Simulation summary

GGA-PBEsol predicts that Ba3BeO3(O2) (P21) has a net magnetic moment of 0.00 μB per formula unit. r²SCAN predicts that K2TeCl4 (No. 139) has a net magnetic moment of 0.00 μB per formula unit. r2SCAN+rVV10 predicts that Zr5AsSe4 (No. 139) has a net magnetic moment of 0.00 μB per formula unit. r2SCAN+rVV10 gives Ba5Ru2O9Br2 (No. 194) a net magnetic moment of 0.00 μB per formula unit. r²SCAN predicts that ScAgGa (No. 187) has a net magnetic moment of 0.26 μB per formula unit. HSE gives AgMgVO4 (Pnma) a net magnetic moment of 0.00 μB per formula unit. r²SCAN gives Co2Pt7 (No. 193) (remark: the magnetic order is undecided) a net magnetic moment of 6.64 μB per formula unit. r2SCAN+rVV10 predicts that Tl2Hg3Cd5Te9 (No. 8) has a net magnetic moment of 0.00 μB per formula unit. r2SCAN+rVV10 gives ScHfCAs (P63mc) a net magnetic moment of 0.00 μB per formula unit. r2SCAN+rVV10 gives Sc5Ga2Sb (Cmcm) a net magnetic moment of 0.00 μB per formula unit. r²SCAN predicts that LiMgCuSi2 (No. 119) has a net magnetic moment of 0.00 μB per formula unit. HSE gives SmMnGe (No. 129) (remark: another spin order may be lower) a net magnetic moment of 10.48 μB per formula unit.